According to r²SCAN with HSE06 band edges, Te at the As position (Te_As) in IrRhHf2As2 [#6] (1b site (0.12, 0.5, 0.88), under growth conditions most favorable to the defect) has a formation energy in the +1 charge state with the Fermi level at the valence band maximum of -0.02 eV and a formation energy in the 0 charge state with the Fermi level at the valence band maximum of 0.54 eV.